* BAl2P2As (space group No. 119): PBE formation energy -0.3 eV per atom
* Cs2S2O7 (space group C2): r²SCAN formation energy -1.8 eV per atom
* alpha-lithium magnesium nitride (space group No. 216): PBEsol formation energy -0.7 eV per atom
* indium oxyiodide (space group No. 59): r²SCAN formation energy -1.3 eV per atom